Q: What does HSE06+D3 give for Al₂TeS₄ [C2/m]?
A: The volume of the conventional unit cell (Z = 2) is 339.2 Å³.

Q: What does r²SCAN give for B1 CeTe?
A: The volume of the conventional unit cell (8 atoms) is 267.8 Å³ and the volume per atom is 33.47 Å³.

Q: What does GGA-PBEsol give for Hg₂SeS [Cmmm]?
A: The volume of the conventional unit cell (16 atoms) is 455.8 Å³ and the volume per atom is 28.49 Å³.

Q: What does r²SCAN give for Sr2CaWO6 [P21/c]?
A: The volume of the conventional unit cell is 277.2 Å³ and the number of formula units Z is 2.

Task: estimate the r2SCAN+rVV10 result for Na₄Zn₂SnGe [Pmmn].
Answer: volume of the conventional unit cell 387.8 Å³ and number of formula units Z 2

Q: What does GGA-PBE give for CuAu-ordered GaAlAs2 [P-4m2]?
A: The volume of the conventional unit cell (4 atoms) is 94.60 Å³.

Q: What does r²SCAN give for Mg₃Fe₂CuGe₃ [P4/nmm]?
A: The volume of the conventional unit cell is 290.5 Å³, the number of formula units Z is 2 and the volume per atom is 16.14 Å³.

Task: estimate the r²SCAN result for Zr₁₆N₁₇ [R-3m].
Answer: volume of the conventional unit cell (hexagonal axes) 1237 Å³ and number of atoms in the cell 99

Q: What does LAK give for ZrSi [Cmmm]?
A: The volume of the conventional unit cell (4 atoms) is 74.99 Å³.

Q: What does vdW-DF give for HfCdMg2 [P4/mmm]?
A: The volume of the conventional unit cell (4 atoms) is 87.27 Å³.

Q: What does PET-OMat-S+D3(BJ) (machine-learned potential) give for karrooite (MgTi₂O₅) [Cmcm]?
A: The volume of the conventional unit cell is 366.7 Å³, the number of atoms in the cell is 32 and the volume per atom is 11.46 Å³.

Q: What does rev-vdW-DF2 give for ZrTi₂Si₂Ge [Cmmm]?
A: The volume of the conventional unit cell (Z = 2) is 197.0 Å³.